Crystal	Space group	Functional	Density ρ [g cm⁻³]	Formation energy with respect to competing phases [meV/atom]	E_coh [eV/atom]	Electronic density of states at the Fermi level N(E_F) [per eV per atom]
Co3SnGe2	P6/mmm	r2SCAN	8.53	7	4.26	0.32
EuThB4C4	P4/m, No. 83	r2SCAN	7.08	0	6.80	0.25